Computed values

DFT (r2SCAN) gives the O 1s photoelectron line of hexagonal yttrium indate (space group P6_3cm) (reference: IrO2, in space group 136) an EB referred to the valence-band maximum (VBM) of 527.77 eV, a XPS binding energy shift of -2.23 eV, a core-level binding energy shift due to initial-state effects of -3.72 eV and a core-level shift due to final-state effects of 1.49 eV.
DFT (r2SCAN) predicts that LiHgPO4 (space group I-4) has an electron eff. mass (ab plane) of 0.67 mₑ and an electron effective mass along [001] of 0.62 mₑ.
DFT (r2SCAN) gives TiZnGa (space group P-6m2) an electronic density of states near the Fermi level (within about 0.2 eV) of 0.391 states/eV per atom, an average electron speed at the Fermi level of 3.773 10⁵ m/s, an orientationally averaged unscreened plasma frequency of 3.332 eV, an intraband plasma frequency ωp (E ∥ ab) of 2.048 eV, a c-axis Drude plasma frequency of 4.992 eV and a ρ0λ averaged over transport directions of 19.50 10⁻¹⁶ Ω m².
r2SCAN+rVV10 predicts that a neutral promethium vacancy (V_Pm) in Nd4PmTm3Se8 (neodymium promethium thulium selenide) (space group R-3m) (at the Pm-rich extreme) has a defect formation enthalpy ΔHf of 1.2 eV.
DFT (r2SCAN) predicts that the Sc-Au-Al compound Sc2AuAl2 (space group P4/mbm) has a bulk modulus B0 of 96 GPa.
r2SCAN+rVV10 shifted to the HSE06 gap predicts that IO2 (space group P21/c) has a theoretical offset of the absorption onset above the band gap of 0.46 eV, an optical absorption edge at 10 μm⁻¹ (direct transitions only) of 3.59 eV, an α at 589 nm (direct transitions only) of 0.00 per μm and an ideal solar cell efficiency for a 0.5 μm thick absorber with direct absorption only of 3.9 %.
DFT (r2SCAN) predicts that the Ca-Rh-Pd-Ga compound CaRhPd2Ga4 (space group R-3m) has an intraband plasma frequency of 4.92 eV, a Fermi-surface rms average of vF of 6.09 ×10⁵ m/s, a product of resistivity and mean free path of 13.5 ×10⁻¹⁶ Ω m², a lowest free-carrier plasma energy of 3.03 eV, a largest intraband plasma frequency of 5.63 eV and a ρ × λ (best axis) of 10.8 ×10⁻¹⁶ Ω m².
DFT (r2SCAN) predicts that the Mg-In compound Mg5In (space group Cm) has a theoretical band gap of 0.0 eV.
r2SCAN+rVV10 shifted to the HSE06 gap gives the Ba-Ca-Zn-Bi compound BaCaZnBi2 (space group Cmc2_1) a refractive index n (λ → ∞) of 3.77, a high-frequency dielectric constant ε∞ of 14.2, a refractive index at 589 nm of 4.83, a birefringence Δn at long wavelengths of 0.036, a birefringence value (Δn) at λ = 589 nm of 0.647 and an optical absorption edge at 1 μm⁻¹ (direct transitions only) of 0.50 eV.
DFT (r2SCAN) gives La0.7Al0.3O1.5 deposited on GaN (remark: a learned potential made the glass) an insulator density of 5.406 g/cm^3 and an electronic contribution to the insulator's dielectric constant of 3.782.
hybrid DFT (HSE06) gives fluorite-type platinum dialuminide (space group Fm-3m) (-2.4% uniaxial strain parallel to [001]) an electronic density of states near the Fermi level (within about 0.2 eV) of 0.336 states/eV per atom, an average electron speed at the Fermi level of 11.64 10⁵ m/s, a strain-induced change in total energy of 4.691 meV/atom and a longitudinal stress in uniaxial tension (+) or compression (−) of -3.443 GPa.
WC predicts that the Y-Ag-Cu-Cd compound YAgCuCd (space group F-43m) has an average volume per atom of 19 A^3/atom.
hybrid DFT (HSE06) gives Ca4As3 (space group Pbam) a theoretical minimum direct energy gap of 1.40 eV and a theoretical Eg (with SOC) of 1.12 eV.
DFT (r2SCAN) gives the Mg-In compound Mg5In6 (space group C2/m) an indium 5s density of states at the Fermi energy per eV per indium atom of 0.11 and an indium 5p density of states at the Fermi energy per eV per indium atom of 0.46.
r2SCAN with HSE06 band edges predicts that F on O's site in γ-TeO2 (space group P212121) (site 4a at 0.17 0.25 0.22) has a charge-state transition level (+/-) referenced to the VBM of 2.75 eV and a charge-state transition level (+/-) under the CBM of 1.50 eV.
hybrid DFT (HSE06) predicts that Cu11Mg4O15 (copper magnesium oxide) (space group Pm) has a theoretical minimum direct energy gap of 3.35 eV.
DFT (r2SCAN) gives Y3PtAu2In3 (space group P-62m) an interband ε2 at 0.5 eV of 19, an interband ε2 at 0.75 eV of 17, an interband ε2 at 1 eV of 31, an interband ε2 at 1.25 eV of 24, an interband ε2 at 1.5 eV of 21 and an interband ε2 at 2 eV of 20.
rev-vdW-DF2 gives an indium dopant on a bismuth site (In_Bi) in Zr2BiAs (zirconium bismuth arsenide) (space group P6_3/mmc) (site fraction 1/8) (remark: doubtful: it includes the strain energy of another functional's geometry) a substitutional energy of 1.0 eV.
GW (G₀W₀@r2SCAN) gives Be2SnGeAs4 (space group I-4) a theoretical minimum direct energy gap of 1.80 eV, a VBM quasiparticle weight Z of 0.78, a quasiparticle weight at the conduction band minimum of 0.79, a theoretical Eg (with SOC) of 1.40 eV and a theoretical minimum vertical band gap in the presence of SOC of 1.70 eV.
DFT (r2SCAN) predicts that LaCo2GeN (space group Cmcm) has a G-modulus of 74.3 GPa, a tensile modulus of 187 GPa, a Poisson coefficient of 0.26, a density ρ of 7.73 g/cm^3, a bulk modulus B of 128 GPa and a universal elastic anisotropy index of 0.27.
DFT (r2SCAN) gives HfCoNiZn (space group F-43m) (remark: metallic, and in good metals electrons carry most of the heat) a Pugh's ratio B/G of 2.25, a longitudinal speed of sound of 4.83 km/s, a shear wave velocity of 2.55 km/s, an average speed of sound of 2.86 km/s, a Debye temperature of 356 K and a minimum lattice thermal conductivity of 0.97 W m⁻¹ K⁻¹.
PBEsol+D3(BJ) gives BaZnAsI (space group R-3m) a frequency of the lowest Γ-point optical mode (negative values denote imaginary frequencies) of 27.91 1/cm.
hybrid DFT (HSE06) gives chromium heminitride (space group I4_1/amd) an electronic density of states near the Fermi level (within about 0.2 eV) of 0.641 states/eV per atom.
DFT (r2SCAN) predicts that LaNi3Ga2 (space group P6/mmm) has an unscreened Drude ħω_p of 4.90 eV, a lowest bare plasma energy over all polarisations of 3.51 eV, a lowest plasmon excitation energy of 13.83 eV, a −ε′/ε″ (633 nm) of 0.29, an αs (opaque sample) of 41 % and a luminous transmittance of a 10 nm thick film of 37 %.
r2SCAN+U gives Ca2Cu(PO4)2 (space group P-1) a ΘCW of 1.5 K.
r2SCAN+rVV10 gives GeSeBr2 (space group Pnna) a Bader partial charge averaged over Ge sites of 1.27 e, a Bader partial charge averaged over Se sites of -0.45 e and a Bader partial charge averaged over Br sites of -0.41 e.
DFT (r2SCAN) predicts that WFeSi (tungsten iron silicide) (space group Pnma) has a closest Fe–Si contact distance of 2.30 Å and a closest W–Si contact distance of 2.53 Å.
r2SCAN+D3(BJ) predicts that an ultrathin sheet of SbGaTe3 (space group P2_1/m) (layer count 2) has a CBM depth below vacuum of 4.5 eV.
r2SCAN+rVV10 predicts that scandium(III) chloride (space group R-3) (for T = 600 K) has a lattice thermal conductivity κL of 1.3 W m⁻¹ K⁻¹, a kL (no isotope scattering) of 1.3 W m⁻¹ K⁻¹, a lattice thermal conductivity κL for 100 nm grains of 1.2 W m⁻¹ K⁻¹, a lattice thermal diffusivity (D_lat) of 0.82 mm²/s, an isochoric volumetric heat capacity of 1.59 MJ/(m³ K) and a heat-capacity-weighted phonon–phonon linewidth in per cent of frequency of 5.7.
hybrid DFT (HSE06) gives a cadmium dopant on a nickel site (Cd_Ni) in ilmenite-type nickel titanium oxide (site fraction 1/8) (remark: not the ground state) a substitutional energy of 1.1 eV.
r2SCAN+rVV10 predicts that melt-quenched amorphous (SiO2)0.753(MgO)0.216(Al2O3)0.031 (remark: a learned potential made the glass) has a density ρ of 2.503 g/cm^3, a tensile modulus of 80.483 GPa, an average cation CN of 4.144, an average nearest-neighbor bond length of 1.726 Å and a formation energy of -2.965 eV atom⁻¹.
DFT (r2SCAN) predicts that SrRhF6 (strontium rhodium fluoride) (space group R-3) has a Rh 4d orbital occupancy per atom of 6.6, an occupied Rh 4d band center relative to the valence band maximum of -3.32 eV, a F 2p orbital occupancy per atom of 5.6 and an occupied F 2p band center relative to the valence band maximum of -3.64 eV.